LaScO₃ (space group P2₁/m) / LDA / lowest optical-branch frequency at the BZ center (negative for an imaginary mode) 106.7 1/cm
GdNiO₂ (space group C2/m) / r2SCAN+U / E_form -2.39 eV atom⁻¹
Sr₂GaNbO₆ (space group I4/m), at 300 K / r²SCAN / isochoric heat capacity per unit volume 2.71 MJ/(m³ K) / cubic force at classical thermal amplitudes (% of harmonic) 13
Bi3(TeO6)(BO3) (space group P63), interstitial O / HSE / charge-state transition level (2+/0) referenced to the VBM 0.66 eV / charge-state transition level (2+/0) under the CBM 3.37 eV / charge-state transition level (0/2-) referenced to the VBM 1.89 eV / charge-state transition level (0/2-) under the CBM 2.14 eV
ThMg₂Si₂ (space group P4/mmm) / r²SCAN / B0 85 GPa
NbVSi (space group Pnma) / r²SCAN / modulus of elasticity in shear 125 GPa / modulus of elasticity 312 GPa / Poisson coefficient 0.25 / theoretical density 6.50 g/cm^3 / K 207 GPa / universal anisotropy index (5G_V/GR + KV/KR − 6) 0.50
melt-quenched amorphous HfO₂-Ta₂O₅ (molar ratio 66.7:33.3) / r2SCAN+rVV10 (remark: a learned potential made the glass) / cv (harmonic, 100 K) 0.119 J/(g K) / cv (harmonic, 150 K) 0.176 J/(g K) / cv (harmonic, 200 K) 0.220 J/(g K) / cv (harmonic, 250 K) 0.254 J/(g K) / cv (harmonic, 300 K) 0.279 J/(g K) / cv (harmonic, 400 K) 0.313 J/(g K)
NiPSe₃ (space group R3̄) / r2SCAN+rVV10 / nickel electric field gradient (Vzz) 0.26 ×10²¹ V/m² / asymmetry parameter η of the Ni EFG tensor 0.16 / magnitude of the Ni quadrupole coupling constant 1.02 MHz / highest NQR transition frequency for Ni 0.514 MHz / phosphorus electric field gradient (Vzz) -0.82 ×10²¹ V/m² / asymmetry parameter η of the P EFG tensor 0.03
Gd₂Pt (space group Pnma) / r²SCAN / average net Bader charge per Gd atom 1.29 e / average net Bader charge per Pt atom -2.58 e
Zr₃Nb₄N₇ (space group R3̄m), at 6 GPa / r²SCAN / lattice parameter a 3.162 Å / lattice parameter c 53.67 Å / theoretical density 7.970 g/cm^3 / ⟨dNN⟩ 2.220 Å / average nearest-neighbor distance at the 6-coordinate Zr site 2.260 Å
BaMgAu2Sn (space group I-4m2) / TPSS (remark: doubtful: it includes the strain energy of another functional's geometry) / E_form -0.60 eV atom⁻¹
SrIr₂Sn₂ (space group P4/nmm) / r²SCAN / hyperbolic bandwidth 0.00 eV / mean imaginary dielectric constant ε₂ due to interband transitions at wavelengths of 800 to 2500 nm 41
HfCuBi (space group Pmma) / r2SCAN+rVV10 / density of states at the Fermi level 0.51 per eV per atom
Sr₄Cr₃O₉ (space group P1) / HSE / size of the largest magnetic moment inside any chromium atomic sphere 2.36 Bohr magnetons
AlAsO4 (space group I41md) / r2SCAN+D3(BJ) / calculated bandgap 1.61 eV
Sc₄ZnGaAl₂ (space group R3̄m) / r²SCAN / B0 82 GPa